* LuBiO4 (space group C2/c): r2SCAN electron density-of-states effective mass 0.31 m₀, N$_{C}$ (300 K) 4.3e+18 cm⁻³, energy separation between the two lowest conduction bands 1.48 eV, hole effective mass m$_{p}$* 3.6 m₀, hole density-of-states effective mass 3.7 m₀, effective DOS N$_{v}$ (T = 300 K) 1.8e+20 cm⁻³
* FePS$_{4}$ (space group C2/m): r2SCAN-L magnetic moment per atom 0.17 μB/atom
* RbTa$_{2}$Se$_{4}$ (rubidium tantalum selenide) (space group C2/m): r2SCAN+rVV10 mean Rb Bader volume 28.2 Å^3, mean Ta Bader volume 14.1 Å^3, mean Se Bader volume 30.5 Å^3
* CmHSe (space group P$\bar{6}$m2): r2SCAN E$_{f}$ -1.55 eV atom⁻¹
* Hf-Mn-Ni-Al compound HfMnNiAl$_{5}$ (space group I4mm): r2SCAN N(E$_{F}$) including spin-orbit coupling 0.55 per eV per atom, cohesive energy with SOC 4.40 eV atom⁻¹
* AgCrTe$_{2}$ (silver chromium telluride) (space group R3m): r2SCAN+rVV10 separation of the two highest valence bands in the VBM spin channel 0.00 eV
* RbV(HPO$_{3}$)$_{2}$ (space group Cmc2$_{1}$): r2SCAN+U (remark: the magnetic order is undecided) magnetic moment per atom 0.17 μB/atom
* lithium hexafluorozirconate (Li$_{2}$ZrF$_{6}$) (space group C2/c), conduction electrons: r2SCAN + SOC (remark: The electrons are so heavy that they may hop rather than move in bands, which the calculation assumes) Seebeck coefficient S at T = 300 K and doping concentration 1e+18 cm⁻³ -783 uV/K, Seebeck coefficient S at T = 300 K and doping concentration 1e+19 cm⁻³ -585 uV/K, Seebeck coefficient S at T = 300 K and doping concentration 1e+20 cm⁻³ -386 uV/K, Seebeck coefficient S at T = 300 K and doping concentration 1e+21 cm⁻³ -187 uV/K
* Y-Zr-Ru compound YZr$_{4}$Ru$_{5}$ (space group P4/mmm), (001) surface plane: r2SCAN specific surface energy 1.98 J/m^2
* K$_{3}$LuSi$_{2}$O$_{7}$ (space group P6$_{3}$/mmc): r2SCAN mean net atomic charge of K from Bader analysis 0.85 e, mean net atomic charge of Lu from Bader analysis 2.27 e, mean net atomic charge of Si from Bader analysis 3.31 e, mean net atomic charge of O from Bader analysis -1.63 e
* Co-Pd-Au compound CoPd$_{3}$Au (space group Cm): r2SCAN smallest palladium–palladium separation d$_{min}$ 2.64 angstrom, shortest Co–Pd distance 2.66 angstrom, shortest Pd–Au distance 2.67 angstrom, shortest Co–Au distance 2.72 angstrom
* CsUP$_{3}$O$_{11}$ (space group P2$_{1}$/c): r2SCAN ratio of bulk to shear moduli (K/G) 2.20, longitudinal elastic wave velocity (v$_{l}$) 3.93 km/s, transverse speed of sound 2.09 km/s, average sound velocity 2.34 km/s, Debye temperature (Θ$_{D}$) 278 K, κ$_{min}$ 0.72 W/m·K